Calculated properties

Task: estimate the LDA result for Ga6InSb7 (R3, No. 146).
Answer: cell volume (hexagonal axes, 42 atoms) 1195 Å³

Task: estimate the rev-vdW-DF2 result for As (Imma, No. 74).
Answer: cell volume (4 atoms) 86.81 Å³

Task: estimate the r²SCAN result for double perovskite ScCa2SbO6.
Answer: conventional cell volume 243.3 Å³ and number of atoms in the cell 20

Task: estimate the r2SCAN+U result for CoCuF5 (Immm, No. 71).
Answer: unit-cell volume (Z = 2) 179.6 Å³

Task: estimate the r²SCAN result for LaTaN2 (Pnma).
Answer: cell volume V 223.8 Å³ and number of formula units Z 4

Task: estimate the Stillinger-Weber (force field) result for Zn2HgSSe2 (I-4m2, No. 119).
Answer: conventional cell volume (12 atoms) 282.3 Å³ and volume per atom 23.53 Å³

Q: What does SevenNet-0 (machine-learned potential) give for PdRb2I6 (I4/m, No. 87) (remark: doubtful)?
A: The conventional cell volume (18 atoms) is 751.2 Å³.

Q: What does MACE-MPA-0 (machine-learned potential) give for InRu4Nb3 (R-3m, No. 166)?
A: The cell volume (hexagonal axes) is 388.4 Å³ and the number of formula units Z is 3.

Task: estimate the GGA-PBEsol result for TlLiC (F-43m, No. 216).
Answer: unit-cell volume 168.2 Å³ and number of formula units Z 4

Task: estimate the MACE-MPA-0 (machine-learned potential) result for L12 Ni3Sn.
Answer: unit cell volume (Z = 1) 51.57 Å³

Q: What does HSE give for Ga2AgLiS4 (I-4, No. 82)?
A: The unit-cell volume (Z = 2) is 334.2 Å³.

Task: estimate the SevenNet-l3i5 (machine-learned potential) result for HoNaRbKF6 (P4/nmm, No. 129).
Answer: volume of the conventional unit cell (20 atoms) 370.0 Å³

Task: estimate the SevenNet-0+D3(BJ) (machine-learned potential) result for CuNa4KSb2 (R-3m, No. 166).
Answer: volume of the conventional unit cell (hexagonal axes, 24 atoms) 630.4 Å³ and volume per atom 26.27 Å³

Q: What does GGA-PBE give for CaF2-type CoSi2?
A: The unit cell volume (12 atoms) is 153.8 Å³.

Task: estimate the r²SCAN result for Ni3N (P6322, No. 182).
Answer: unit cell volume (Z = 2) 76.80 Å³

Q: What does rev-vdW-DF2 give for SrAg2Sn2 (I4/mmm)?
A: The volume of the unit cell (Z = 2) is 266.3 Å³ and the volume per atom is 26.63 Å³.